Computed values

formula, space group, method, remark, total spin moment [μB/formula unit]
NiO, I-4m2, DFT-PBEsol, not the ground state; doubtful: it relaxed to a cell whose proportions differ from the given one's by over 8%, 0.00
LiV3O4, P21, r²SCAN+U, -, 0.00
Cs2TiS3, Cmcm, r²SCAN+rVV10, -, 0.00
AcPtInSn2, Imm2, DFT-r2SCAN, -, 0.00
Fe2Co3Ni, P4mm, DFT-r2SCAN, another spin order may be lower, 11.59
Lu6Ge4O17, P2/c, DFT-HSE06, -, 0.00
Pd2CoSn, F-43m, SCAN, another spin order may be lower, 1.96
YRh2, Fd-3m, DFT-PBE, -, 0.00
TlV2Br6, C2/m, r²SCAN+U+rVV10, -, 5.00
Ag2CrO2, P-3m1, r²SCAN+U, -, 2.83
SrMnGe, P4/nmm, HISS, other calculations of this phase find no net moment, 4.11
ZrSe5, Cmcm, optB86b-vdW, -, 0.00
MoO3, Pc, r²SCAN+U, -, 0.00
Ca2MnBiO6, C2/m, DFT-r2SCAN, other calculations of this phase find no net moment, 3.18
Na3Li3Cr2F12, Ia-3d, r²SCAN+U, the magnetic order is undecided, 6.0
SrV2F12, P-4m2, r²SCAN+rVV10, -, 0.00
Sc4GeTe3, R3m, r²SCAN+rVV10, -, 0.00
RaO, P63/mmc, DFT-r2SCAN, -, 0.00
Ni3Ir3Ga2, Pmmm, DFT-r2SCAN, -, 0.00
NaRhF6, I-4m2, DFT-HSE06, -, 0.00
BaSr3Sb2O, I4mm, DFT-r2SCAN, -, 0.00
tetragonal InTe, -, r²SCAN+rVV10, -, 0.00
Cu2VGaO4, P-6m2, BEEF-vdW, another spin order may be lower, 2.00
NaBiMn2O6, R3, r²SCAN+rVV10, -, 0.00
SrIrIn2, Cmcm, r²SCAN+rVV10, -, 0.00
NbSi, Cmcm, DFT-PBEsol, -, 0.00
Pd2Cu8AgAu13, Cmmm, DFT-r2SCAN, -, 0.00
YCo4As3, P4/mmm, DFT-PBE, -, 0.54
YZnAsO, P4/nmm, DFT-HSE06, -, 0.00
Cs2BaSrI6, R3, r²SCAN+rVV10, -, 0.00
YBi2O4Cl, P4/mmm, r²SCAN+rVV10, -, 0.00
GdGaO3, R-3c, TASK, other calculations of this phase find no net moment, 7.0